monoclinic Na1 O2 Y1 (space group C2/c) by DFT (r2SCAN) → Fröhlich coupling constant α for holes 6.04, mean energy of the longitudinal polar phonons 66 meV
α-Bi(SeO3)Cl by DFT (r2SCAN) → Fröhlich coupling constant α for holes 10.0, mean energy of the longitudinal polar phonons 38 meV
Nd2TiO5 (space group Pnma) by DFT (r2SCAN) → Fröhlich coupling constant α for holes 4.40, polaron binding energy Ep (holes) 320 meV, mean energy of the longitudinal polar phonons 69 meV